r²SCAN gives CaCu2ZnSi (space group Imm2) a volume-normalised absorption cross-section of a small spherical particle in water over 400–700 nm of 18 μm²/μm³ and a volume-normalised absorption cross-section of a small spherical particle in water over 700–1350 nm of 5.6 μm²/μm³.
r²SCAN gives Mo5B2P (space group I4/mcm) a volume-normalised absorption cross-section of a small spherical particle in water over 400–700 nm of 16 μm²/μm³ and a volume-normalised absorption cross-section of a small spherical particle in water over 700–1350 nm of 2.4 μm²/μm³.
r²SCAN+rVV10 gives ZrTaTe4 (space group C2/m) a volume-normalised absorption cross-section of a small spherical particle in water over 400–700 nm of 17 μm²/μm³ and a volume-normalised absorption cross-section of a small spherical particle in water over 700–1350 nm of 8.4 μm²/μm³.
r²SCAN+rVV10 gives Ge3Te4 (space group C2/m) a volume-normalised absorption cross-section of a small spherical particle in water over 400–700 nm of 8.1 μm²/μm³ and a volume-normalised absorption cross-section of a small spherical particle in water over 700–1350 nm of 4.8 μm²/μm³.